First-principles data

At the DFT-HSE06 level, C5H10N2O5 in C2/c shows a calculated band gap of 6.57 eV.

According to r2SCAN shifted to the HSE06 gap, Na2Hf(PO4)2 in P-3, trigonal has a refractive index at long wavelengths of 1.60, an electronic permittivity of 2.55, a refractive index at 589 nm of 1.61, a birefringence at long wavelengths of 0.007, a birefringence at 589 nm of 0.007 and a Abbe number of 59.

At the DFT-r2SCAN level, Hf4Co3Rh in R-3m shows a volume of 16.3 Å³ per atom.

According to DFT (LDA), In4GaAs5 in Imm2 has a volume of 26.5 Å³ per atom.

According to SCAN0, Al3PAs2 in Pmm2, orthorhombic has a calculated band gap of 2.76 eV.

At the r2SCAN shifted to the HSE06 gap level, Rb3Al2(PO4)3 in Cmc21, orthorhombic shows a refractive index at long wavelengths of 1.51, an electronic permittivity of 2.27, a refractive index at 589 nm of 1.52, a birefringence at long wavelengths of 0.007, a birefringence at 589 nm of 0.007 and a Abbe number of 83.

According to DFT-r2SCAN, CaCu5-type NdIr5 has a states at the Fermi level per eV per atom of its element (Nd 5d) of 0.36 and a states at the Fermi level per eV per atom of its element (Ir 5d) of 1.26.

According to DFT-r2SCAN, YGa2Al in Pnma, orthorhombic has a plasma frequency of 2.03 eV, a rms Fermi velocity of 4.17 ×10⁵ m/s, a resistivity times mean free path of 54.8 ×10⁻¹⁶ Ω m², a lowest plasma frequency of 1.68 eV, a highest plasma frequency of 2.39 eV and a resistivity times mean free path along best axis of 46.1 ×10⁻¹⁶ Ω m².

According to revTPSS, RTP (RTP) has a bulk modulus of 83 GPa.

According to DFT-r2SCAN, TaRu2Au in P4/mmm, tetragonal has a mean Bader charge (Ta) of 1.52 e, a mean Bader charge (Ru) of -0.33 e and a mean Bader charge (Au) of -0.87 e.

According to r2SCAN+rVV10 with HSE06 band edges, vanadium replacing Mo in ordered MoSe1.5S0.5 in P3m1, trigonal (1a (0, 0, 0), allowed μi giving the lowest defect ΔHf) has a formation energy with Fermi level at valence band top (charge 0) of 0.44 eV and a formation energy with Fermi level at valence band top (charge -1) of 0.52 eV.

At the DFT-HSE06 level, ordered Rb0.5K1.5NaAs in P3m1, trigonal (-1% [11-20] uniaxial strain) shows a mean transverse strain of 0.274 %.